Calculated properties

formula  space group  system  method  remark  result
amorphous La₂O₃-doped ZrO₂ (22.7 mol% La₂O₃)  -  -  r2SCAN meta-GGA  a learned potential made the glass  static dielectric constant 22.859
Sc₂PoS₂  Immm  -  r²SCAN+rVV10  -  hole mass (along a) 0.12 m_e; hole mass (along c) 0.54 m_e; hole mass (along b) 0.84 m_e
In₃Pt₂PdY₂Gd  Amm2  -  r2SCAN meta-GGA  -  states at the Fermi level per eV per atom of its element (In 5p) 0.73
NbZrC₂  P4/mmm  -  r2SCAN meta-GGA  -  elastic constant (C11) 518 GPa; elastic constant (C12) 164 GPa; elastic constant (C13) 119 GPa; elastic constant (C33) 584 GPa; elastic constant (C44) 181 GPa; elastic constant (C66) 223 GPa
Ba₅Si₂Te  I4/mcm  -  HSE06 hybrid DFT  -  calculated band gap 0.00 eV
Fe5BGe2  I4/mcm  -  PET-OMat-S (machine-learned potential)  -  energy of formation -0.12 eV per atom
SnSrTeO₆  P312  Tb at the Sr position  r²SCAN with HSE06 band edges  further charges may be stable  unpaired electrons outside 4f shells (charge +1) 0.00; unpaired electrons outside 4f shells (charge 0) 1
Pb₆Zn₇Rb₄Sb₁₀  R3c  temperature: 300  r2SCAN meta-GGA  -  lattice thermal conductivity along c at 300 K by the Boltzmann equation in r2SCAN 0.57 W/(m K)